Simulation summary

r2SCAN + spin-orbit coupling predicts that electrons in LiClO4 in Pnma has a Seebeck coefficient α for a doping density of 1e+18/cm³ at 900 K of -625 uV/K, a Seebeck coefficient α for a doping density of 1e+19/cm³ at 900 K of -428 uV/K, a Seebeck coefficient α for a doping density of 1e+20/cm³ at 900 K of -237 uV/K and a Seebeck coefficient α for a doping density of 1e+21/cm³ at 900 K of -92 uV/K.

HSE06 + spin-orbit coupling gives electron transport in BrCsF6 in R-3 (remark: The electrons are so heavy that they may hop rather than move in bands, which the calculation assumes) a Seebeck coefficient α for a doping density of 1e+18/cm³ at 900 K of -816 uV/K, a Seebeck coefficient α for a doping density of 1e+19/cm³ at 900 K of -618 uV/K, a Seebeck coefficient α for a doping density of 1e+20/cm³ at 900 K of -419 uV/K and a Seebeck coefficient α for a doping density of 1e+21/cm³ at 900 K of -216 uV/K.

HSE06 + spin-orbit coupling predicts that hole carriers in As2BaCa2O8 in R-3 (remark: The holes are so heavy that they may hop rather than move in bands, which the calculation assumes) has a Seebeck coefficient α for a doping density of 1e+18/cm³ at 900 K of 900 uV/K, a Seebeck coefficient α for a doping density of 1e+19/cm³ at 900 K of 702 uV/K, a Seebeck coefficient α for a doping density of 1e+20/cm³ at 900 K of 503 uV/K and a Seebeck coefficient α for a doping density of 1e+21/cm³ at 900 K of 305 uV/K.

HSE06 + spin-orbit coupling gives hole carriers in CaMgO6Si2 in C2/c (remark: The holes are so heavy that they may hop rather than move in bands, which the calculation assumes) a Seebeck coefficient α for a doping density of 1e+18/cm³ at 900 K of 875 uV/K, a Seebeck coefficient α for a doping density of 1e+19/cm³ at 900 K of 676 uV/K, a Seebeck coefficient α for a doping density of 1e+20/cm³ at 900 K of 478 uV/K and a Seebeck coefficient α for a doping density of 1e+21/cm³ at 900 K of 281 uV/K.